Compound; Symmetry; Theory; Result
Mg₂AgSn; P2₁/m; DFT-r2SCAN; "n(Ag 4d) per atom summed over filled states 9.8; mean energy of the filled silver 4d states measured from the Fermi level -5.51 eV; n(Sn 5s) per atom summed over filled states 1.7; mean energy of the filled tin 5s states measured from the Fermi level -7.60 eV; n(Sn 5p) per atom summed over filled states 4.0; mean energy of the filled tin 5p states measured from the Fermi level -2.75 eV"
moschelite (HgI); I4/mmm; r2SCAN+rVV10 shifted to the HSE06 gap; "ordinary index n_o at 589 nm (E ⊥ c) 2.56; c-axis refractive index at 589 nm 4.19"